Q: What does r2SCAN meta-GGA give for CdCN2 in R-3m?
A: The energy above hull is 0.0 meV/atom, the cohesive energy is 4.59 eV/atom and the density is 4.79 g/cm³.

Q: What does r2SCAN meta-GGA give for IrSiS in P21?
A: The energy above hull is 41 meV/atom, the cohesive energy is 5.59 eV/atom, the density is 8.84 g/cm³ and the formation energy with spin-orbit coupling is -0.666 eV/atom.